{"compound": "tetragonal Lu₂ScInN₄", "space_group": "#119", "method": "RPBE", "cell volume [Å³]": 214.1, "number of formula units Z": 2, "volume per atom [Å³]": 13.38}
{"compound": "orthorhombic PuOCl₂", "space_group": "#71", "method": "r²SCAN+rVV10", "unit cell volume [Å³]": 187.8, "number of atoms in the cell": 8}